In₂Al₂Te₃S₃ (space group Cm) | r2SCAN+D3(BJ) | mean interatomic distance between sulfur and its 2 nearest neighbouring atoms 2.325 Å | mean interatomic distance between tellurium and its 2 nearest neighbouring atoms 2.745 Å